DFT results

crystal & space group & functional & result \\
\hline
orthorhombic Co$_{11}$TiZr & Imm2 & r2SCAN & nearest-neighbour spacing d(Co–Co) 2.29 Å; closest Ti–Co contact distance 2.38 Å; closest Zr–Co contact distance 2.79 Å \\
FrIn3I8 & P-3m1 & r2SCAN+rVV10 & closest In–I contact distance 2.70 Å; closest Fr–I contact distance 3.94 Å \\
monoclinic U$_{2}$CeTl$_{2}$Se$_{6}$ & C2/m & r2SCAN+rVV10 & closest U–Se contact distance 2.88 Å; closest Ce–Se contact distance 2.98 Å; closest Tl–Se contact distance 3.28 Å \\
Y4Sb3As & Cmmm & r2SCAN+rVV10 & closest Y–As contact distance 2.97 Å; closest Y–Sb contact distance 3.05 Å \\
CaZn2AlSi & I-4m2 & r2SCAN & nearest-neighbour spacing d(Zn–Zn) 2.44 Å; closest Zn–Al contact distance 2.56 Å; closest Zn–Si contact distance 2.56 Å; closest Ca–Zn contact distance 3.09 Å \\
LaAuZn2 & Cmcm & r2SCAN & nearest-neighbour spacing d(Zn–Zn) 2.55 Å; closest Au–Zn contact distance 2.79 Å; closest La–Au contact distance 3.05 Å \\
hexagonal AlCuPdZr & P-6m2 & r2SCAN & closest Cu–Al contact distance 2.53 Å; closest Pd–Al contact distance 2.58 Å; closest Zr–Pd contact distance 2.74 Å; closest Zr–Cu contact distance 2.79 Å \\
cubic CMo$_6$Ni$_6$ & Fd-3m & r2SCAN & closest Mo–C contact distance 2.16 Å; nearest-neighbour spacing d(Ni–Ni) 2.34 Å \\
orthorhombic AgCsSe$_3$U & Cmcm & r2SCAN+rVV10 & closest Ag–Se contact distance 2.59 Å; closest U–Se contact distance 2.87 Å; closest Cs–Se contact distance 3.60 Å \\
hexagonal Au$_2$NiZr$_6$ & P-62m & r2SCAN & closest Zr–Ni contact distance 2.57 Å; closest Zr–Au contact distance 2.94 Å \\
Cs3K3CaBr8 & R-3m & r2SCAN+rVV10 & closest Ca–Br contact distance 2.92 Å; closest K–Br contact distance 3.26 Å; closest Cs–Br contact distance 3.56 Å \\
triclinic C$_{18}$H$_{30}$N$_4$O$_8$S$_2$ & P-1 & r2SCAN+rVV10 & closest O–S contact distance 1.52 Å \\
rhombohedral AlGa$_2$Rh$_4$Y & R-3m & r2SCAN & closest Rh–Al contact distance 2.46 Å; closest Rh–Ga contact distance 2.58 Å; closest Y–Rh contact distance 2.79 Å \\
hexagonal GaZr$_5$ & P-62m & r2SCAN & nearest-neighbour spacing d(Zr–Zr) 2.99 Å; closest Zr–Ga contact distance 3.06 Å \\
tetragonal Cu$_9$Ge$_4$Sr & I4/mcm & r2SCAN & nearest-neighbour spacing d(Cu–Cu) 2.47 Å; closest Cu–Ge contact distance 2.47 Å; closest Sr–Ge contact distance 3.39 Å \\
monoclinic Nb$_7$P$_4$ & C2/m & r2SCAN & closest Nb–P contact distance 2.45 Å \\
hexagonal BiIn & P6$_3$/m & r2SCAN+rVV10 & nearest-neighbour spacing d(In–In) 3.08 Å; closest In–Bi contact distance 3.12 Å \\
monoclinic C$_{17}$H$_{15}$IN$_2$O & C2 & r2SCAN+rVV10 & closest C–H contact distance 1.08 Å; closest C–O contact distance 1.22 Å; closest C–N contact distance 1.30 Å; nearest-neighbour spacing d(C–C) 1.38 Å; closest C–I contact distance 2.10 Å \\
orthorhombic O$_5$RbSc$_3$ & Pnma & r2SCAN & closest Sc–O contact distance 2.01 Å; closest Rb–O contact distance 2.88 Å \\
cubic AgCr$_4$FeSe$_8$ & F-43m & r2SCAN & closest Fe–Se contact distance 2.43 Å; closest Cr–Se contact distance 2.49 Å; closest Ag–Se contact distance 2.55 Å \\
hexagonal GaIrLa & P-62m & r2SCAN & closest Ir–Ga contact distance 2.67 Å; closest La–Ir contact distance 3.01 Å \\
monoclinic EuCmZrVO$_6$ & Cm & r2SCAN+U & closest V–O contact distance 2.00 Å; closest Zr–O contact distance 2.06 Å; Cm–O nearest-neighbor distance 2.32 Å; closest Eu–O contact distance 2.38 Å \\
CaGa2O(BO3)2 & R32 & r2SCAN & closest B–O contact distance 1.37 Å; closest Ga–O contact distance 1.74 Å; closest Ca–O contact distance 2.37 Å \\
monoclinic K$_3$O$_6$Pr$_2$Sm & C2/m & r2SCAN & closest Sm–O contact distance 2.38 Å; closest Pr–O contact distance 2.44 Å; closest K–O contact distance 2.81 Å \\
hexagonal Ge$_4$Ni$_6$Sr & P-6m2 & r2SCAN & closest Ni–Ge contact distance 2.39 Å; closest Sr–Ge contact distance 3.00 Å \\
orthorhombic Ga$_2$Hf$_3$Ir$_2$NiZn & Amm2 & r2SCAN & closest Ni–Ga contact distance 2.45 Å; closest Ni–Zn contact distance 2.51 Å; closest Ir–Ga contact distance 2.70 Å; closest Hf–Ir contact distance 2.75 Å \\
orthorhombic F$_5$GaMg & P2$_1$2$_1$2$_1$ & r2SCAN & closest Ga–F contact distance 1.82 Å; closest Mg–F contact distance 1.91 Å \\
ScNiRhGe3 & I4/mmm & r2SCAN & closest Ni–Ge contact distance 2.26 Å; closest Rh–Ge contact distance 2.44 Å; closest Sc–Ge contact distance 3.03 Å \\
trigonal F$_9$Hg$_2$MgRb$_3$ & P-3m1 & r2SCAN & closest Mg–F contact distance 1.99 Å; closest Hg–F contact distance 2.28 Å; closest Rb–F contact distance 3.05 Å \\
monoclinic BKS$_3$ & P2$_1$/c & r2SCAN & closest B–S contact distance 1.90 Å; closest K–S contact distance 3.28 Å \\
hexagonal Sc$_6$Te$_2$W & P-62m & r2SCAN & closest Sc–W contact distance 2.71 Å; closest Sc–Te contact distance 3.01 Å \\
rhombohedral Au$_2$In$_2$Ni$_3$ & R-3m & r2SCAN & closest Ni–In contact distance 2.53 Å; closest Ni–Au contact distance 2.61 Å \\